## YCoB₄ (Imma)
r2SCAN results
unit cell volume: 228.2 Å³
number of atoms in the cell: 24

## SrMgMnPt₂ (I4̄m2)
HSE06 results
remark: not the ground state
volume of the conventional unit cell (10 atoms): 214.2 Å³

## YNi₄Au (F4̄3m)
r2SCAN results
unit cell volume: 331.9 Å³
number of atoms in the cell: 24

## Cu₂GaAlSe₂S₂ (C2)
r2SCAN+rVV10 results
unit cell volume: 316.8 Å³
number of formula units Z: 2

## Ag₂AuSn (Pmmn)
PBEsol results
unit cell volume: 146.0 Å³
number of formula units Z: 2
volume per atom: 18.26 Å³

## Rb2TcOCl5 (I4mm)
r2SCAN+rVV10 results
cell volume V (Z = 2): 462.4 Å³

## Sc₄Pt₉Al₂₄ (P1̄)
r2SCAN results
unit cell volume: 607.2 Å³
number of formula units Z: 1

## Ag2SnSbS4 (P2/m)
PBEsol results
unit-cell volume: 159.6 Å³
number of formula units Z: 1